Simulation summary

Formula  Space group  Theory  Remark  Result
tetragonal IrCo2CuAl2  P-4m2  DFT (PBEsol)  another spin order may be lower  total spin moment 3.30 μB/formula unit
orthorhombic Ca2AlCrO5  Ima2  DFT (r2SCAN)  -  net moment per formula unit 0.00 μB
monoclinic Ca7Ni12TiO32  Cm  r2SCAN+U  the magnetic order is undecided  magnetic moment 2.00 μB/formula unit
monoclinic AgI7Br2  C2  r2SCAN+rVV10  -  total spin moment 0.00 μB per formula unit
monoclinic NaFeO2  C2/m  vdW-DF2  -  total spin moment 0.00 μB/formula unit
trigonal YVCo3  P-3m1  DFT (r2SCAN)  the magnetic order is undecided  magnetic moment per formula unit 2.23 μB
La6Ag2N  P21/c  DFT (r2SCAN)  -  total spin moment per formula unit 0.74 μB
rhombohedral ScTi2FeO6  R3  DFT (r2SCAN)  another spin order may be lower  total moment μ_tot 3.00 μB per formula unit
tetragonal Ce3Mo2N6  I4/mmm  DFT (r2SCAN)  -  total magnetic moment 0.00 μB per formula unit
hexagonal Hf3Fe3Ga2Si  P-62m  DFT (r2SCAN)  -  total spin moment 0.00 μB/formula unit
orthorhombic Ba4GeSiSe8  Pmc21  r2SCAN+rVV10  -  total magnetic moment 0.00 μB/formula unit
rhombohedral UNb3  R-3m  DFT (r2SCAN)  the magnetic order is undecided  total magnetic moment 0.41 μB per formula unit
TaRhP  Pnma  DFT (r2SCAN)  -  total moment μ_tot 0.00 μB per formula unit
monoclinic AgSbTe  C2/m  hybrid DFT (HSE06)  -  magnetic moment 0.00 μB per formula unit
tetragonal BeSi3P2  I-4m2  DFT (r2SCAN)  -  total spin moment 0.00 μB/formula unit
Mg8Zn3GaSe12  P1  HSEsol  -  magnetic moment 0.00 μB per formula unit
trigonal VReCl6  P312  r2SCAN+U  -  magnetic moment 0.00 μB/formula unit
Cs2CaSiTe4  I-42m  r2SCAN+rVV10  -  total magnetic moment 0.00 μB per formula unit
cubic Li2S  -  DFT (r2SCAN)  -  total magnetic moment 0.00 μB per formula unit
tetragonal Ni3In2Bi5  I4/mmm  r2SCAN+rVV10  -  magnetic moment 0.00 μB/formula unit
triclinic MgVGeO5  P-1  PBE+U  another spin order may be lower  total spin moment per formula unit 1.00 μB
TlVO3  Pbcm  r2SCAN+rVV10  -  net moment per formula unit 0.00 μB
orthorhombic NaBF4  -  PBE0  -  magnetic moment 0.00 μB/formula unit
triclinic TiGeF6  P-1  DFT (r2SCAN)  -  net magnetic moment 0.00 μB/formula unit